1. triclinic C₁₆H₂₀FeLiN (P1̄): r²SCAN+rVV10 shifted to the HSE06 gap direct optical absorption onset E_onset at 1 μm⁻¹ 4.76 eV, calculated optical absorption onset relative to Eg 0.04 eV, direct optical absorption onset E_onset at 10 μm⁻¹ 6.18 eV, α at 589 nm (direct transitions only) 0.00 per μm, ideal solar cell efficiency for a 0.5 μm thick absorber with direct absorption only 0.0 %
2. triclinic Y(HSO₄)₃·H₂O (P1̄): r2SCAN meta-GGA bulk modulus B0 26 GPa
3. hexagonal CsCr₃Se₃ (P6₃/m): r²SCAN shifted to the HSE06 gap ordinary-ray index of refraction at a wavelength of 589 nm 2.65, refractive index along the c axis at 589 nm 2.15
4. t-HfO₂ (001)/Ca₂Sn (001): r²SCAN+rVV10 interface separation energy 1.26 J m⁻², shortest film–substrate distance 2.23 Å, interface dipole barrier 0.23 eV
5. monoclinic Ce₂MgN₂Se₂ (C2/m): r2SCAN meta-GGA CBM effective mass 23.00 m_e
6. cubic FrCsTiCl₆ (F4̄3m): EV93 average ε∞ 2.955, n_avg (long-wavelength limit, mean over directions) 1.719, double refraction (ne − no) 0.000
7. orthorhombic Te₂SO₇ (Pmn2₁), neutral vacancy on the O sublattice, site 4b at 0.14 0.48 0.36, O-rich: r²SCAN+rVV10 E_f 2.66 eV
8. monoclinic FeScTaO₅ (P2₁/c): PET-OMat, harmonic, on a structure that the potential relaxed and DFT didn't MLIP-predicted lowest ω_opt(Γ) (< 0 if imaginary) 71 cm^-1, ML-potential frequency of the top Gamma-point phonon excluding the LO shift 801 cm^-1, lowest cell-doubling zone-boundary phonon frequency (MLIP, imaginary modes shown as negative) 45 cm^-1, most negative phonon frequency (MLIP, 0 if no imaginary modes) 0 cm^-1, highest phonon wavenumber calculated with a machine-learning force field 835 cm^-1, average vibrational frequency calculated with a machine-learned force field 338 cm^-1
9. OsB2 (P63/mmc): r2SCAN meta-GGA average Bader volume per Os atom 13.8 Å3, average Bader volume per B atom 6.7 Å3
10. orthorhombic SrNi₂In₃ (Cmcm): r2SCAN meta-GGA DOS at EF 0.57 per eV per atom
11. NiAl (R-3): r2SCAN meta-GGA unscreened Drude plasma energy 2.53 eV, smallest principal Drude plasma energy ħω_p 2.20 eV, lowest bulk plasmon energy 18.99 eV, solar absorptivity of the opaque material 45 %, daylight transmittance of a 10 nm film 28 %, width of the hyperbolic frequency range 0.00 eV
12. tetragonal SrAgIn₃ (I4mm): r2SCAN meta-GGA Drude plasma energy ħΩ_p 5.66 eV, vF,rms 9.28 ×10⁵ m/s, bulk resistivity × electron mean free path 14.6 ×10⁻¹⁶ Ω m², minimum plasma frequency 5.15 eV, highest plasma frequency ωp in any direction 5.89 eV, product of resistivity and electron mean free path along the most favourable axis 13.7 ×10⁻¹⁶ Ω m²
13. tetragonal Ti₂PdSn (I4/mmm): r2SCAN meta-GGA CIELAB lightness L* 75, CIELAB a* (+ red, − green) 0.00, yellowness (b*) 2, C* value in CIELAB color space 2
14. CsTaS3 (Pnma): HSE06 hybrid DFT calculated VBM–CBM gap 1.95 eV
15. orthorhombic ordered Sc₀.₇₅In₀.₂₅N (Amm2): r2SCAN meta-GGA site magnetic moment (max.) 0.63 μB, magnetisation μ0M 0.00 T, abs((N_↑ − N_↓)/(N_↑ + N_↓)) at EF 0.00 %, lowest energy among non-FM spin configurations, referenced to FM -14 meV per magnetic atom
16. Ba2EuTaO6 (R-3): r2SCAN meta-GGA rms vibrational amplitude of barium along a single axis at T = 0 K 0.039 Å, rms vibrational amplitude of europium along a single axis at T = 0 K 0.030 Å, rms vibrational amplitude of tantalum along a single axis at T = 0 K 0.027 Å, rms vibrational amplitude of oxygen along a single axis at T = 0 K 0.066 Å
17. MAX-phase V₂GeC: RPBE polycrystalline shear modulus G 97.8 GPa, Young's modulus of a randomly oriented polycrystal 247 GPa, ν (polycrystalline) 0.261, elastic stiffness c11 282 GPa, elastic stiffness c12 111 GPa, elastic stiffness c13 123 GPa
18. monoclinic CrMn₃As₄ (P2/m): HSE06 hybrid DFT calculated VBM–CBM gap 0.00 eV
19. tetragonal tungsten tetrabromide oxide (I4), vacancy on the Br sublattice: HSE06 hybrid DFT (remark: further charges may be stable) (0/+1) CTL above the VBM 1.65 eV, (0/+1) CTL below the CBM 0.15 eV
20. GdHg3 (P63/mmc): r2SCAN meta-GGA reflectance at 450 nm 57 %, reflectance at 550 nm 62 %, reflectance at 633 nm 64 %, reflectance at 650 nm 66 %
21. Ga2AlN3 (Imm2), C on N's site, site 4d at 0 0.16 0.76: r²SCAN with HSE06 band edges zero-phonon line for electron capture in charge state 0 2.35 eV, E_rel (e⁻ capture at q = 0) 0.56 eV, avg. phonon energy (e⁻ capture at q = 0) 70 meV, Huang–Rhys factor S (lower bound, electron capture, q = 0) 8.0, classical barrier for nonradiative electron capture in the 0 charge state 1.41 eV, peak emission energy Eem for electron capture at charge 0 (if radiative) 1.78 eV
22. tetragonal GaPH₄Cl₄ (I4₁/a): r²SCAN+rVV10 V/N 19.8 Å³/atom
23. orthorhombic Hf₃Ta₅N₈ (Amm2): DFT (PBEsol) calculated VBM–CBM gap 0.00 eV
24. Li2ScIO6 (R3), N on O's site, site 9b at 0.01 0.38 0.45: r²SCAN with HSE06 band edges zero-phonon transition energy for hole capture by the q = -1 defect 2.77 eV, E_rel (h⁺ capture at q = -1) 1.19 eV, mean energy of the phonons coupled to hole capture by a centre of charge -1 63 meV, lower-bound Huang-Rhys factor for capture of a hole by the defect with charge -1 18.9, classical hole capture barrier (q = -1) 0.52 eV, peak emission energy Eem for hole capture at charge -1 (if radiative) 1.58 eV
25. tetragonal SrMgPt (P4/nmm): r2SCAN meta-GGA CIELAB lightness L* 83, CIELAB a* (+ red, − green) -1, yellowness (b*) 24, C* value in CIELAB color space 24
26. monoclinic ordered Sn₀.₁₂₅Si₀.₈₇₅ (P2₁/m), In incorporated on the Sn sublattice, 1 in 8: DFT (PBEsol) density of states within about 0.4 eV of the Fermi energy 0.140 states/eV per atom
27. tetragonal Nb₇Mo (P4/mmm), neutral vacancy on the Nb sublattice (site 2 of 4), 32-atom cell: r²SCAN+SOC density of states within about 0.4 eV of the Fermi energy 1.196 states/eV per atom
28. trigonal ordered Pb₂MgSe₂.₅Te₀.₅ (P3̄m1), on the lattice of Pb4Cd2Se5Te: r2SCAN meta-GGA average nearest-neighbor distance ⟨dNN⟩ 3.004 Å, avg. NN distance at the Mg site (6 neighbors) 2.940 Å
29. orthorhombic K₂GdF₅ (Pnma): r2SCAN meta-GGA max. atomic-sphere spin moment ms 6.84 μB, energy of the lowest competing magnetic order relative to the lowest altermagnetic order -0.2 meV per magnetic atom
30. Sb₂S₃ (100)/hexagonal Si₃N₄ (101̄0): r²SCAN+rVV10 with HSE06 band edges valence band offset ΔEv (positive if lower in Si₃N₄) 0.357 eV, conduction band offset ΔEc (positive if lower in Si₃N₄) -3.65 eV
31. SrInAs (Pnma): r²SCAN+rVV10 r.m.s. amplitude of vibration of strontium parallel to the a axis at 298 K 0.109 Å, b-axis RMS displacement of Sr at 298 K 0.111 Å, u_rms,∥c(Sr, 298 K) 0.114 Å, r.m.s. amplitude of vibration of indium parallel to the a axis at 298 K 0.112 Å, b-axis RMS displacement of In at 298 K 0.120 Å, u_rms,∥c(In, 298 K) 0.099 Å
32. Cs3La3Te5S (Cm): r²SCAN+D3(BJ)-ATM average ε∞ 5.262, n_avg (long-wavelength limit, mean over directions) 2.294